SrBi2O4 (C2/m, no. 12), phosphorus replacing oxygen (P_O) (site 2 of 4), 1-in-16 replacement by r2SCAN+rVV10 -> average distance from the dopant site to its nearest neighbor 2.522 Å, volume change per atom 10.66 %